First-principles data

compound & symmetry & theory & remark & result \\
\hline
glassy Hf$_{0.61}$Al$_{0.24}$Ti$_{0.1}$La$_{0.05}$O$_{1.86}$ & - & r2SCAN+rVV10 & a learned potential made the glass & density (d) 7.515 g cm⁻³; modulus of elasticity in tension 147.016 GPa; mean cationic coordination number ⟨CN⟩ 5.952; average bond length 2.060 Å; formation energy E$_{f}$ -3.580 eV atom⁻¹ \\
amorphous Ni45P23Si18Cu14 & - & r²SCAN & a learned potential made the glass & density (d) 6.449 g cm⁻³; average number of nearest neighbors per atom 9.823; average bond length 2.447 Å; formation energy E$_{f}$ -0.274 eV atom⁻¹ \\
glassy Te$_{0.61}$Ge$_{0.34}$As$_{0.05}$ & - & a learned potential & - & mass per unit volume 5.282 g cm⁻³; number density 29.931 atoms/nm³; average number of nearest neighbors per atom 2.826 \\
SrCaSn2O6 & Amm2 & HSE & - & theoretical density 6.035 g cm⁻³; mean NN distance 2.140 Å; a-axis length 7.615 Å; b-axis lattice constant 3.154 Å; c lattice constant 10.57 Å; average distance from Ca to its 8 nearest neighbors 2.506 Å \\
glassy silicon boron oxynitride (Si$_{0.75}$B$_{0.25}$O$_{1.507}$N$_{0.245}$) & - & r2SCAN+rVV10 & a learned potential made the glass & density (d) 2.233 g cm⁻³; modulus of elasticity in tension 72.670 GPa; mean cationic coordination number ⟨CN⟩ 3.702; average bond length 1.589 Å; formation energy E$_{f}$ -2.550 eV atom⁻¹ \\
Cr2TiV2O10 & Pc & r2SCAN+U & - & theoretical density 4.58 g cm⁻³; decomposition energy (negative if stable) 51 meV/atom \\
NaMn$_{5}$Cl$_{12}$ (sodium manganese chloride) & C2/m & r2SCAN+U+rVV10 & - & theoretical density 2.91 g cm⁻³; decomposition energy (negative if stable) 10 meV/atom \\
Ba$_{2}$PN$_{3}$ & Cmce & r2SCAN+rVV10 & - & theoretical density 5.83 g cm⁻³; decomposition energy (negative if stable) 37 meV/atom; cohesive energy per atom 4.88 eV atom⁻¹ \\